Calculated properties

H1 K1 O10 P3 Sm1 [P1̄]; r2SCAN; average Bader volume of K: 20.9 Å3; average Bader volume of Sm: 14.8 Å3; average Bader volume of H: 1.4 Å3; average Bader volume of P: 2.9 Å3; average Bader volume of O: 16.3 Å3